Computed values

r²SCAN gives Co₃Ga₉Lu₂ in Cmcm an intraband plasma frequency of 3.02 eV, a square root of the mean-square Fermi velocity of 3.98 ×10⁵ m/s, a product of resistivity and mean free path of 23.1 ×10⁻¹⁶ Ω m², a smallest principal plasma frequency of 2.30 eV, a largest intraband plasma frequency of 3.41 eV and a ρλ along the most favorable axis of 18.7 ×10⁻¹⁶ Ω m². r2SCAN+rVV10 predicts that Se₃Y₂ in Fddd (at a temperature of 600 K) has a cutoff frequency for 50% of the phonon heat transport of 38 cm^-1 and a cutoff frequency for 90% of the phonon heat transport of 99 cm^-1.